{"compound": "CoO6P2", "space_group": "C2/c, No. 15", "method": "r2SCAN+U", "u_rms(O) along a at 298 K [Å]": 0.086, "RMS atomic displacement (O, b axis, 298 K) [Å]": 0.102, "r.m.s. amplitude of thermal vibration of O along the c-axis at T = 298 K [Å]": 0.091}
{"compound": "InO6PdTa", "space_group": "P4_2nm, No. 102", "method": "r²SCAN", "r.m.s. amplitude of thermal vibration of Pd along the c-axis at T = 298 K [Å]": 0.047, "298 K rms displacement ⟨u_⊥c²⟩^(1/2) of palladium atoms [Å]": 0.051, "r.m.s. amplitude of thermal vibration of In along the c-axis at T = 298 K [Å]": 0.055, "298 K rms displacement ⟨u_⊥c²⟩^(1/2) of indium atoms [Å]": 0.067, "r.m.s. amplitude of thermal vibration of Ta along the c-axis at T = 298 K [Å]": 0.051, "298 K rms displacement ⟨u_⊥c²⟩^(1/2) of tantalum atoms [Å]": 0.058}
{"compound": "C2CaO6Zn", "space_group": "R-3, No. 148", "method": "r²SCAN", "r.m.s. amplitude of thermal vibration of O along the c-axis at T = 298 K [Å]": 0.116, "298 K rms displacement ⟨u_⊥c²⟩^(1/2) of oxygen atoms [Å]": 0.093}
{"compound": "perovskite O3TiY", "space_group": "Pnma, No. 62", "method": "r2SCAN+U", "u_rms(Y) along a at 298 K [Å]": 0.064, "RMS atomic displacement (Y, b axis, 298 K) [Å]": 0.075, "r.m.s. amplitude of thermal vibration of Y along the c-axis at T = 298 K [Å]": 0.071, "u_rms(Ti) along a at 298 K [Å]": 0.059, "RMS atomic displacement (Ti, b axis, 298 K) [Å]": 0.060, "r.m.s. amplitude of thermal vibration of Ti along the c-axis at T = 298 K [Å]": 0.060}